Computed values

At the r2SCAN meta-GGA level, TaVN in P3m1 shows a lowest ω_opt(Γ) (< 0 if imaginary) of 151.4 cm^-1, a basal-plane resistivity due to electron-phonon scattering at room temperature of 19.80 μΩ·cm, an e-ph resistivity at room temperature (I ∥ c) of 15.70 μΩ·cm, an electron-phonon interaction constant lambda of 0.459 and a 300 K electron mean free path of 5.611 nm.